Computed values

Q: What does DFT-PBEsol give for lead cadmium telluride (Pb₂CdTe₃) (No. 164)?
A: The unit cell volume is 186.0 Å³ and the number of formula units Z is 1.

Q: What does DFT-HSE06 give for Sr2OPo (P4/nmm)?
A: The unit cell volume is 225.4 Å³ and the number of atoms in the cell is 8.

Q: What does DFT-PBE give for fcc gold?
A: The unit cell volume is 73.31 Å³, the number of atoms in the cell is 4 and the volume per atom is 18.33 Å³.

Task: estimate the DFT-r2SCAN result for Hf₅Hg₄Al intermetallic (No. 123).
Answer: unit cell volume 201.3 Å³ and number of atoms in the cell 10

Task: estimate the MS1 result for thallium barium tin telluride (Tl₂BaSn₂Te₄) (No. 12).
Answer: conventional cell volume 660.6 Å³ and number of atoms in the cell 18

Task: estimate the TM result for indium gold antimonide (InAuSb₂) (No. 65).
Answer: unit cell volume (8 atoms) 200.7 Å³

Task: estimate the DFT-r2SCAN result for rubidium gallium chromium oxide (RbGaCr₂O₈) (No. 12).
Answer: unit cell volume (Z = 2) 373.7 Å³

Task: estimate the DFT-PBEsol result for Cu1 Ge2 In1 O6 (No. 146).
Answer: cell volume V (hexagonal axes, 30 atoms) 305.7 Å³

Task: estimate the PET-OMAD-S (machine-learned potential) result for gallium aluminum oxide (GaAlO₃) (No. 148).
Answer: volume of the conventional unit cell (hexagonal axes, Z = 6) 274.1 Å³

Q: What does DFT-r2SCAN give for B2 NiZn?
A: The cell volume (2 atoms) is 23.22 Å³ and the volume per atom is 11.61 Å³.

Task: estimate the LAK result for Al4 As1 Sb3 (No. 65).
Answer: volume of the unit cell 341.9 Å³ and number of formula units Z 2

Q: What does DFT-PBE give for RbCl (rubidium chloride) (No. 221)?
A: The unit cell volume (2 atoms) is 63.73 Å³ and the volume per atom is 31.87 Å³.

Task: estimate the DFT-r2SCAN result for ScRe₂ intermetallic (No. 194).
Answer: cell volume 205.6 Å³ and number of atoms in the cell 12

Task: estimate the DFT-PBE result for fcc Fe (Fm-3m).
Answer: unit cell volume 42.62 Å³, number of atoms in the cell 4 and volume per atom 10.65 Å³

Q: What does DFT-PBEsol give for Si5 Sn1 (No. 155)?
A: The cell volume (hexagonal axes) is 311.9 Å³ and the number of atoms in the cell is 18.

Q: What does r2SCAN+D3(BJ)-ATM give for Al3 As1 B1 P3 (No. 25)?
A: The volume of the unit cell (8 atoms) is 147.6 Å³.

Task: estimate the DFT-r2SCAN result for cesium gold fluoride (Cs₂AuF₆) (No. 12).
Answer: conventional cell volume (18 atoms) 344.9 Å³

Task: estimate the PET-OMAD-S (machine-learned potential) result for barium yttrium lithium selenide (BaYLiSe₃) (No. 11).
Answer: conventional cell volume 322.4 Å³, number of atoms in the cell 12 and volume per atom 26.87 Å³

Task: estimate the DFT-PBE result for ordered GaP₀.₂As₀.₈ (No. 160).
Answer: unit cell volume (hexagonal axes, 30 atoms) 694.1 Å³

Q: What does r2SCAN+D3(BJ)-ATM give for C₇H₅NO₅ (No. 2)?
A: The unit-cell volume is 348.9 Å³ and the number of formula units Z is 2.

Q: What does DFT-PBEsol give for Hg4 Mg2 S1 Se4 Te1 (No. 12)?
A: The cell volume is 541.8 Å³ and the number of atoms in the cell is 24.

Task: estimate the DFT-r2SCAN result for ordered Hf₀.₇₅Zr₀.₂₅Zn (No. 123).
Answer: unit cell volume (8 atoms) 142.4 Å³ and volume per atom 17.80 Å³

Task: estimate the DFT-r2SCAN result for Ba2HfTiO6 (P4/mmm).
Answer: volume of the unit cell 136.9 Å³ and number of atoms in the cell 10

Q: What does PET-OMAD-S (machine-learned potential) give for ordered InAs₀.₆₂₅Sb₀.₃₇₅ (No. 160)?
A: The unit cell volume (hexagonal axes, 48 atoms) is 1467 Å³.